| formula | symmetry | case | functional | remark | result |
|---|---|---|---|---|---|
| CaCl₅InMn | C2/c | - | r²SCAN+U+rVV10 | - | m*_h (8° off [101]) 1.3 m0; m*_h,b 2.2 m0; m*_h (2° off [101̄]) 8.0 m0 |
| Mg2CoRh5B2 | P4/mbm | dilute Ge solute | r²SCAN | it replaces Co; with a chemical potential of -0.5 eV for the replaced atom | solution enthalpy referenced to the pure solute element -2.49 eV |
| C16H36Ag2N4O5 | C2 | - | r²SCAN+rVV10 | - | N 2p orbital occupancy per atom 4.1; N 2p-band center vs. VBM (occupied states) -5.56 eV; H 1s orbital occupancy per atom 0.6; H 1s-band center vs. VBM (occupied states) -5.80 eV |
| Ba3MnHf2O9 | P-3m1 | - | r²SCAN+U | - | elastic shear modulus 112 GPa; Young modulus 276 GPa; Poisson's ratio ν 0.23; density ρ 7.90 g/cm^3; inverse volume compressibility 170 GPa; universal anisotropy index A^U 0.00 |
| F₇Rb₃Ti | P4/mbm | - | r²SCAN shifted to the HSE06 gap | - | n_∞ 1.49; optical dielectric constant 2.23; refractive index at 589 nm 1.50; long-wavelength Δn 0.008; optical anisotropy Δn (589 nm) 0.008; Abbe's number 64 |
| hexagonal La₂O₃ | P3̄m1 | - | GGA-PBEsol | doubtful | hole effective mass (harmonic mean over directions) 1.558 m0 |
| BGeNi₄ | P4/mmm | - | r²SCAN | - | incompressibility 197 GPa |
| NiO₈V₃Zn₂ | C2 | - | r²SCAN+U | - | E_form -2.13 eV atom⁻¹ |
| C₆H₅N₃O₂ | P2₁2₁2₁ | - | r²SCAN with spin–orbit coupling | - | r²SCAN bandgap including SOC 2.02 eV |
| NaBa4CuO4(CO3)2 | I-42m | - | r²SCAN | - | Ba quadrupolar coupling magnitude 23.0 MHz; highest-frequency Ba NQR line 12.4 MHz; V_zz(Cu) -8.76 ×10²¹ V/m²; asymmetry parameter of the electric field gradient at Cu 0.00; Cu quadrupolar coupling magnitude 46.6 MHz; highest-frequency Cu NQR line 23.3 MHz |
| Zr3Fe2Au | P4/mmm | - | PBEsol+DMFT | - | computed bandgap 0.00 eV |
| ordered Hg₀.₅Cd₀.₅Se | Pmn2₁ | - | HSE06 with spin–orbit coupling | - | σ_a/τ (undoped, 300 K) 2.2e-05 ×10¹⁸ per Ω m s; σ_a/τ (undoped, 600 K) 0.015 ×10¹⁸ per Ω m s; σ_a/τ (undoped, 900 K) 0.16 ×10¹⁸ per Ω m s; intrinsic b-axis conductivity per unit relaxation time (σ_b/τ) at T = 300 K 1.9e-05 ×10¹⁸ per Ω m s; intrinsic b-axis conductivity per unit relaxation time (σ_b/τ) at T = 600 K 0.013 ×10¹⁸ per Ω m s; intrinsic b-axis conductivity per unit relaxation time (σ_b/τ) at T = 900 K 0.15 ×10¹⁸ per Ω m s |